Simulation summary

Crystal; Space group; Method; Result
CsCuScS3; Cmcm; r²SCAN+rVV10; "calculated density 3.93 g/cm3; energy relative to competing phases 26 meV per atom; cohesive energy of the solid 4.50 eV/atom"
Pd5TlTe2; I4/mmm; r²SCAN+rVV10; "calculated density 10.45 g/cm3; cohesive energy of the solid 3.91 eV/atom; density of states at the Fermi energy 0.527 per eV per atom"